Simulation summary

| Formula | Symmetry | System | Method | ΔEf [eV/atom] |
|---|---|---|---|---|
| Ta2FeB2 | P4/mbm | - | r²SCAN | -0.72 |
| trigonal InSnSe3 | P-31m | - | r2SCAN+rVV10 | -0.48 |
| rhombohedral CoPdGeSi3 | R3m | - | r²SCAN | -0.24 |
| LaTixCr1−xO3 (x = 0.75) | Pnma | disordered solid solution | r2SCAN+U | -3.48 |